Calculated properties

Task: estimate the HSE06 with spin–orbit coupling result for n-type conduction in CuGa5S8 in P-42m.
Answer: thermoelectric power (TEP) at 600 K with doping of 1e+18 per cubic centimetre -410 μV K⁻¹, thermoelectric power (TEP) at 600 K with doping of 1e+19 per cubic centimetre -223 μV K⁻¹ and thermoelectric power (TEP) at 600 K with doping of 1e+20 per cubic centimetre -110 μV K⁻¹

Q: What does r²SCAN with spin–orbit coupling give for electrons in Sn4Te3Se in Cmmm (remark: The undoped crystal's own electrons and holes change the coefficient by 10 μV/K or more up to 10¹⁹ per cm³ at 300 K, up to 10²⁰ at 600 K and up to 10²⁰ at 900 K, and the second set's often at heavier doping and lower temperature too. Those values, of which some even have their sign reversed, hang on the overlap, and on giving electrons and holes the same relaxation time. r2SCAN can close a real gap. HSE06 gives these bands no gap)?
A: The thermoelectric power (TEP) at 600 K with doping of 1e+18 per cubic centimetre is 10 μV K⁻¹, the thermoelectric power (TEP) at 600 K with doping of 1e+19 per cubic centimetre is -35 μV K⁻¹, the thermoelectric power (TEP) at 600 K with doping of 1e+20 per cubic centimetre is -121 μV K⁻¹ and the thermoelectric power (TEP) at 600 K with doping of 1e+21 per cubic centimetre is -94 μV K⁻¹.

Q: What does r²SCAN with spin–orbit coupling give for n-type conduction in LaBi3S6 in P21/m (remark: The undoped crystal's own electrons and holes change the coefficient by 10 μV/K or more up to 10¹⁸ per cm³ at 900 K, and the second set's often at heavier doping and lower temperature too. Those values hang on the gap, and on giving electrons and holes the same relaxation time. r2SCAN usually makes a gap too narrow. HSE06 gives these bands a gap of 1.32 eV)?
A: The thermoelectric power (TEP) at 600 K with doping of 1e+18 per cubic centimetre is -593 μV K⁻¹, the thermoelectric power (TEP) at 600 K with doping of 1e+19 per cubic centimetre is -396 μV K⁻¹, the thermoelectric power (TEP) at 600 K with doping of 1e+20 per cubic centimetre is -204 μV K⁻¹ and the thermoelectric power (TEP) at 600 K with doping of 1e+21 per cubic centimetre is -30 μV K⁻¹.

Task: estimate the r²SCAN with spin–orbit coupling result for electrons in Ag2SnTe3 in Cmc21 (remark: The undoped crystal's own electrons and holes change the coefficient by 10 μV/K or more up to 10¹⁹ per cm³ at 600 K and up to 10²⁰ at 900 K, and the second set's often at heavier doping and lower temperature too. Those values hang on the gap, and on giving electrons and holes the same relaxation time. r2SCAN usually makes a gap too narrow. HSE06 gives these bands a gap of 0.38 eV).
Answer: thermoelectric power (TEP) at 600 K with doping of 1e+18 per cubic centimetre -118 μV K⁻¹, thermoelectric power (TEP) at 600 K with doping of 1e+19 per cubic centimetre -185 μV K⁻¹, thermoelectric power (TEP) at 600 K with doping of 1e+20 per cubic centimetre -165 μV K⁻¹ and thermoelectric power (TEP) at 600 K with doping of 1e+21 per cubic centimetre -67 μV K⁻¹

Task: estimate the HSE06 with spin–orbit coupling result for electrons in Sr2Bi2O2Te3 in C2/m.
Answer: thermoelectric power (TEP) at 600 K with doping of 1e+18 per cubic centimetre -670 μV K⁻¹, thermoelectric power (TEP) at 600 K with doping of 1e+19 per cubic centimetre -474 μV K⁻¹, thermoelectric power (TEP) at 600 K with doping of 1e+20 per cubic centimetre -284 μV K⁻¹ and thermoelectric power (TEP) at 600 K with doping of 1e+21 per cubic centimetre -116 μV K⁻¹

Q: What does r²SCAN with spin–orbit coupling give for n-type conduction in Ag2MgSnSe4 in I-42m (remark: The undoped crystal's own electrons and holes change the coefficient by 10 μV/K or more up to 10¹⁸ per cm³ at 600 K and up to 10¹⁹ at 900 K, and the second set's often at heavier doping and lower temperature too. Those values hang on the gap, and on giving electrons and holes the same relaxation time. r2SCAN usually makes a gap too narrow. HSE06 gives these bands a gap of 0.97 eV)?
A: The thermoelectric power (TEP) at 600 K with doping of 1e+18 per cubic centimetre is -299 μV K⁻¹, the thermoelectric power (TEP) at 600 K with doping of 1e+19 per cubic centimetre is -144 μV K⁻¹ and the thermoelectric power (TEP) at 600 K with doping of 1e+20 per cubic centimetre is -55 μV K⁻¹.

Task: estimate the HSE06 with spin–orbit coupling result for positive charge carriers (holes) in Ba2SnSe2S2 in P21/m.
Answer: thermoelectric power (TEP) at 600 K with doping of 1e+18 per cubic centimetre 574 μV K⁻¹, thermoelectric power (TEP) at 600 K with doping of 1e+19 per cubic centimetre 377 μV K⁻¹, thermoelectric power (TEP) at 600 K with doping of 1e+20 per cubic centimetre 190 μV K⁻¹ and thermoelectric power (TEP) at 600 K with doping of 1e+21 per cubic centimetre 48 μV K⁻¹

Task: estimate the HSE06 with spin–orbit coupling result for n-type conduction in KBPO4F in Cc.
Answer: thermoelectric power (TEP) at 600 K with doping of 1e+18 per cubic centimetre -507 μV K⁻¹, thermoelectric power (TEP) at 600 K with doping of 1e+19 per cubic centimetre -311 μV K⁻¹ and thermoelectric power (TEP) at 600 K with doping of 1e+20 per cubic centimetre -134 μV K⁻¹

Q: What does r²SCAN with spin–orbit coupling give for n-type conduction in AgAlSeS in Cc?
A: The thermoelectric power (TEP) at 600 K with doping of 1e+18 per cubic centimetre is -381 μV K⁻¹, the thermoelectric power (TEP) at 600 K with doping of 1e+19 per cubic centimetre is -194 μV K⁻¹ and the thermoelectric power (TEP) at 600 K with doping of 1e+20 per cubic centimetre is -62 μV K⁻¹.

Q: What does r²SCAN with spin–orbit coupling give for positive charge carriers (holes) in AgZnAsO4 in I-4?
A: The thermoelectric power (TEP) at 600 K with doping of 1e+18 per cubic centimetre is 806 μV K⁻¹, the thermoelectric power (TEP) at 600 K with doping of 1e+19 per cubic centimetre is 607 μV K⁻¹, the thermoelectric power (TEP) at 600 K with doping of 1e+20 per cubic centimetre is 409 μV K⁻¹ and the thermoelectric power (TEP) at 600 K with doping of 1e+21 per cubic centimetre is 211 μV K⁻¹.

Task: estimate the r²SCAN with spin–orbit coupling result for positive charge carriers (holes) in AlF3 (aluminum fluoride) in Pm-3m.
Answer: thermoelectric power (TEP) at 600 K with doping of 1e+18 per cubic centimetre 861 μV K⁻¹, thermoelectric power (TEP) at 600 K with doping of 1e+19 per cubic centimetre 662 μV K⁻¹, thermoelectric power (TEP) at 600 K with doping of 1e+20 per cubic centimetre 464 μV K⁻¹ and thermoelectric power (TEP) at 600 K with doping of 1e+21 per cubic centimetre 266 μV K⁻¹

Task: estimate the HSE06 with spin–orbit coupling result for n-type conduction in cubic antiperovskite Ca3GeO.
Answer: thermoelectric power (TEP) at 600 K with doping of 1e+18 per cubic centimetre -404 μV K⁻¹, thermoelectric power (TEP) at 600 K with doping of 1e+19 per cubic centimetre -253 μV K⁻¹ and thermoelectric power (TEP) at 600 K with doping of 1e+20 per cubic centimetre -104 μV K⁻¹